DFT results

crystal & space group & theory & remark & result & expt. \\
\hline
orthorhombic CuSeO4 & Pnma, no. 62 & r²SCAN & - & rate of change of the band gap with pressure -28.4 meV/GPa; calculated slope of Eg versus the natural logarithm of volume 1.64 eV; d(log moment)/d(log volume) -0.11; bulk modulus 57.7 GPa & - \\
triclinic Ba2C4O4N4 & P-1, no. 2 & r²SCAN & - & rate of change of the band gap with pressure -16.9 meV/GPa; calculated slope of Eg versus the natural logarithm of volume 0.72 eV; calculated hydrostatic deformation potential of the lowest direct gap (dE/d ln V) 0.69 eV; bulk modulus 42.8 GPa & - \\
Tl2Ni(H2P2O7)2·2H2O & P-1 & r²SCAN+U+rVV10 & - & rate of change of the band gap with pressure 25.2 meV/GPa; calculated slope of Eg versus the natural logarithm of volume -0.57 eV; d(log moment)/d(log volume) -0.01; bulk modulus 22.8 GPa & - \\
Li2Ba4Cd3P6 & Cmcm & r²SCAN+rVV10 & - & rate of change of the band gap with pressure -12.9 meV/GPa; calculated slope of Eg versus the natural logarithm of volume 0.66 eV; calculated hydrostatic deformation potential of the lowest direct gap (dE/d ln V) 0.89 eV; bulk modulus 51.1 GPa & - \\
monoclinic CrH2P3O10·2H2O & P2/c, no. 13 & r²SCAN+U+rVV10 & - & rate of change of the band gap with pressure 45.7 meV/GPa; calculated slope of Eg versus the natural logarithm of volume -1.38 eV; calculated hydrostatic deformation potential of the lowest direct gap (dE/d ln V) -1.47 eV; d(log moment)/d(log volume) 0.01; bulk modulus 30.2 GPa & - \\
Ga7AlSb8 & F-43m & r²SCAN+rVV10 & - & rate of change of the band gap with pressure 118 meV/GPa; calculated slope of Eg versus the natural logarithm of volume -6.66 eV; bulk modulus 56.2 GPa & - \\
monoclinic SmKP4O12 & C2/c, no. 15 & r²SCAN & 4f levels left out & rate of change of the band gap with pressure 128 meV/GPa; calculated slope of Eg versus the natural logarithm of volume -4.22 eV; calculated hydrostatic deformation potential of the lowest direct gap (dE/d ln V) -4.22 eV; bulk modulus 33.0 GPa & - \\
rhombohedral BaCO3 & R3m, no. 160 & r²SCAN & - & rate of change of the band gap with pressure 117 meV/GPa; calculated slope of Eg versus the natural logarithm of volume -4.22 eV; calculated hydrostatic deformation potential of the lowest direct gap (dE/d ln V) -5.20 eV; bulk modulus 36.1 GPa & BaCO3 (witherite, Pnma): bulk modulus = 50.4 GPa (single crystal, 298 K, high-pressure X-ray diffraction) \\
monoclinic CdBiSe2I & C2/m, no. 12 & r²SCAN+rVV10 & - & rate of change of the band gap with pressure 32.7 meV/GPa; calculated slope of Eg versus the natural logarithm of volume -1.19 eV; calculated hydrostatic deformation potential of the lowest direct gap (dE/d ln V) -1.38 eV; bulk modulus 36.4 GPa & - \\
Na3PaO4 & Fmmm & r²SCAN & - & rate of change of the band gap with pressure -0.2 meV/GPa; calculated slope of Eg versus the natural logarithm of volume 0.01 eV; calculated hydrostatic deformation potential of the lowest direct gap (dE/d ln V) 0.28 eV; bulk modulus 66.7 GPa & - \\
orthorhombic SnMgAsP & I212121, no. 24 & r²SCAN+rVV10 & - & rate of change of the band gap with pressure 85.3 meV/GPa; calculated slope of Eg versus the natural logarithm of volume -5.06 eV; calculated hydrostatic deformation potential of the lowest direct gap (dE/d ln V) -5.06 eV; bulk modulus 59.3 GPa & - \\
orthorhombic perovskite ZnGeO3 & - & r²SCAN & - & rate of change of the band gap with pressure 48.2 meV/GPa; calculated slope of Eg versus the natural logarithm of volume -11.2 eV; calculated hydrostatic deformation potential of the lowest direct gap (dE/d ln V) -11.2 eV; bulk modulus 232 GPa & - \\